Computed values

formula & functional & remark & electron barrier [eV] & hole barrier [eV] \\
\hline
NbCr$_{2}$ deposited on AlGaN$_{2}$(000-1) & r2SCAN with HSE06 band edges & this method failed its lab check & 1.48 & 2.71 \\